First-principles data

Q: What does DFT-PBEsol give for Mo2NbCN2 [I4mm]?
A: The conventional cell volume is 127.1 Å³, the number of formula units Z is 2 and the volume per atom is 10.59 Å³.

Task: estimate the DFT-PBE result for K2HgTiTe4 [I-42m].
Answer: conventional cell volume 554.3 Å³ and number of atoms in the cell 16

Q: What does SevenNet-l3i5 (machine-learned potential) give for HfTaC [P3m1]?
A: The conventional cell volume (3 atoms) is 45.49 Å³.

Task: estimate the DFT-PBE result for Fe3Au3O8 [R32] (remark: doubtful).
Answer: conventional cell volume (hexagonal axes, 42 atoms) 532.9 Å³

Task: estimate the DFT-PBE result for α-Ga2O3 [R-3c].
Answer: conventional cell volume (hexagonal axes) 302.1 Å³ and number of formula units Z 6

Q: What does PBEsol+D3(BJ) give for BaSrAu2P2 [P-3m1]?
A: The conventional cell volume is 136.8 Å³ and the number of formula units Z is 1.

Task: estimate the DFT-r2SCAN result for MgHN [Ama2].
Answer: conventional cell volume (12 atoms) 114.6 Å³ and volume per atom 9.551 Å³

Task: estimate the DFT-r2SCAN result for SrCa2O3 [P-3m1].
Answer: conventional cell volume (Z = 1) 89.22 Å³

Q: What does rSCAN give for CsMg4Sb3 [P4/mmm]?
A: The conventional cell volume (Z = 1) is 259.3 Å³.

Q: What does DFT-HSE06 give for Na2BaGeO4 [I-42m]?
A: The conventional cell volume is 237.6 Å³, the number of formula units Z is 2 and the volume per atom is 14.85 Å³.

Q: What does DFT-HSE06 give for LaCu5 [F-43m]?
A: The conventional cell volume is 378.3 Å³ and the number of atoms in the cell is 24.

Q: What does r2SCANh give for LiBaNbS4 [I-4]?
A: The conventional cell volume is 380.1 Å³ and the number of atoms in the cell is 14.